First-principles data

Task: estimate the r2SCAN result for cesium magnesium cobalt hydride (Cs₃Mg₂CoH₉) (No. 12).
Answer: total spin moment per formula unit 0.00 μB

Task: estimate the r2SCAN+rVV10 result for mercury beryllium selenide (Hg₄BeSe₅) (No. 82).
Answer: total magnetic moment per formula unit 0.00 μB

Task: estimate the r2SCAN+rVV10 result for indium nitride (In₂N) (No. 164).
Answer: net moment 0.00 μB/formula unit

Task: estimate the PBEsol result for plutonium antimonide (PuSb) (No. 194) (remark: another spin order may be lower).
Answer: net magnetic moment per formula unit 5.02 μB

Q: What does r2SCAN+U give for neodymium magnesium nickel oxide (Nd₂MgNiO₆) (No. 14) (remark: 4f moments left out)?
A: The total magnetic moment is 0.00 μB/formula unit.

Q: What does PBEsol give for L12 Fe3Ni (Pm-3m)?
A: The net moment is 6.36 μB per formula unit.

Q: What does r2SCAN give for Zn(OH)Cl (No. 31)?
A: The net magnetic moment is 0.00 μB per formula unit.

Q: What does r2SCAN give for potassium barium niobium oxide (KBa₂Nb₃O₁₀) (No. 38)?
A: The magnetic moment per formula unit is 0.00 μB.

Task: estimate the r2SCAN result for zinc hafnium oxide (ZnHfO₃) (No. 148).
Answer: net moment 0.00 μB per formula unit

Q: What does vdW-DF2 give for MnCo2Ni12 (C2/m) (remark: another spin order may be lower)?
A: The net moment per formula unit is 13.58 μB.

Q: What does HSE06 give for CuMn2Ti3(PO4)6 (P1) (remark: the magnetic order is undecided)?
A: The total spin moment is 9.0 μB per formula unit.

Task: estimate the r2SCAN+U result for iron fluoride (FeF₃) (No. 59).
Answer: magnetic moment 0.00 μB/formula unit

Q: What does PBEsol give for titanium cobalt palladium germanide (Ti₂CoPd₃Ge₃) (No. 38) (remark: another spin order may be lower)?
A: The total magnetic moment is 2.04 μB/formula unit.

Q: What does PBE+U give for cadmium manganese vanadium oxide (CdMn₃V₄O₁₂) (No. 12) (remark: another spin order may be lower)?
A: The net moment is 5.0 μB/formula unit.

Q: What does HSE06 give for indium nickel fluoride (InNiF₃) (No. 221)?
A: The total magnetic moment is 0.00 μB per formula unit.

Q: What does r2SCAN give for cesium actinium plutonium oxide (Cs₃Ac₃PuO₈) (No. 166)?
A: The net moment is 0.00 μB/formula unit.

Q: What does PBE give for θ-CuAl2 (I4/mcm)?
A: The magnetic moment is 0.00 μB/formula unit.

Task: estimate the r2SCAN result for Pd3Cl8 (R-3m).
Answer: total spin moment 0.00 μB per formula unit

Task: estimate the vdW-DF-cx result for LaCI (No. 12).
Answer: total spin moment per formula unit 0.00 μB

Q: What does HSE06+D3 give for Tl₃OBr (No. 194)?
A: The net magnetic moment is 0.00 μB/formula unit.

Q: What does r2SCAN+rVV10 give for cesium iron gallium sulfide (Cs₂FeGaS₄) (No. 5)?
A: The net moment is 0.00 μB per formula unit.

Q: What does r2SCAN give for Na4AlGe (P4/nmm)?
A: The net magnetic moment is 0.00 μB per formula unit.

Q: What does r2SCAN+rVV10 give for rubidium aluminum silicide (RbAlSi) (No. 129)?
A: The net magnetic moment per formula unit is 0.00 μB.

Q: What does r2SCAN+U give for WO3 (R3c)?
A: The magnetic moment is 0.00 μB/formula unit.

Q: What does r2SCAN+rVV10 give for scandium hafnium nitride (Sc₃Hf₄N₈) (No. 12)?
A: The magnetic moment per formula unit is 0.00 μB.

Q: What does r2SCAN give for the Zr-Cu compound Zr₂Cu (No. 180) (remark: the magnetic order is undecided)?
A: The magnetic moment is 0.17 μB/formula unit.

Task: estimate the LDA result for the Mn-Co-Pd compound MnCoPd (No. 156) (remark: another spin order may be lower).
Answer: net magnetic moment per formula unit 5.25 μB

Q: What does r2SCAN+D4 give for NbO2Br (P21/m)?
A: The magnetic moment per formula unit is 0.00 μB.

Task: estimate the r2SCAN result for the Sc-Co-Ga compound Sc₂CoGa (No. 225) (remark: not the ground state).
Answer: magnetic moment 1.10 μB/formula unit

Q: What does r2SCAN+rVV10 give for silver gold selenide (Ag₃Au₅Se₄) (No. 2)?
A: The net magnetic moment is 0.00 μB per formula unit.

Q: What does PBE give for Eu2AlF7 (C2/m)?
A: The total spin moment per formula unit is 14.0 μB.

Q: What does r2SCAN+U give for Li₃Fe₂P₃O₈ (No. 6)?
A: The net magnetic moment is 0.00 μB per formula unit.